When cubic SrYZnTaO₆ (space group F4̄3m) is calculated with PBEsol+U, the volume of the unit cell (40 atoms) is 494.5 Å³ and the volume per atom is 12.36 Å³. When rhombohedral MgZn₄SeTe₄ (space group R3m) is calculated with WC, the volume of the unit cell (hexagonal axes) is 833.3 Å³, the number of atoms in the cell is 30 and the volume per atom is 27.78 Å³.